## Rb2KNpO5 (space group Immm)
r2SCAN + spin-orbit coupling results
VB spin splitting: 0.00 meV
spin-splitting parameter α of the valence band: 0.00 eV Å
CB spin splitting: 0.00 meV
spin-splitting strength α in the conduction band: 0.00 eV Å

## RbLi6SbO6 (space group R-3m)
r2SCAN + spin-orbit coupling results
VB spin splitting: 0.00 meV
spin-splitting parameter α of the valence band: 0.00 eV Å
CB spin splitting: 0.00 meV
spin-splitting strength α in the conduction band: 0.00 eV Å

## Bi2P4O13 (space group C2/c)
r2SCAN + spin-orbit coupling results
VB spin splitting: 0.00 meV
spin-splitting parameter α of the valence band: 0.00 eV Å
CB spin splitting: 0.00 meV
spin-splitting strength α in the conduction band: 0.00 eV Å

## Rb2Tl2GeO4 (space group P21/m)
r2SCAN + spin-orbit coupling results
VB spin splitting: 0.00 meV
spin-splitting parameter α of the valence band: 0.00 eV Å
CB spin splitting: 0.00 meV
spin-splitting strength α in the conduction band: 0.00 eV Å

## lanthanum(III) tungstate (space group C2/c)
r2SCAN + spin-orbit coupling results
VB spin splitting: 0.00 meV
spin-splitting parameter α of the valence band: 0.00 eV Å
CB spin splitting: 0.00 meV
spin-splitting strength α in the conduction band: 0.00 eV Å

## FrNa2BS3 (space group Pmmn)
r2SCAN + spin-orbit coupling results
VB spin splitting: 0.00 meV
spin-splitting parameter α of the valence band: 0.00 eV Å
CB spin splitting: 0.00 meV
spin-splitting strength α in the conduction band: 0.00 eV Å

## LuWO4Cl (space group C2/m)
r2SCAN + spin-orbit coupling results
VB spin splitting: 0.00 meV
spin-splitting parameter α of the valence band: 0.00 eV Å
CB spin splitting: 0.00 meV
spin-splitting strength α in the conduction band: 0.00 eV Å

## MgZrSe3 (space group P21/m)
r2SCAN + spin-orbit coupling results
VB spin splitting: 0.00 meV
spin-splitting parameter α of the valence band: 0.00 eV Å
CB spin splitting: 0.00 meV
spin-splitting strength α in the conduction band: 0.00 eV Å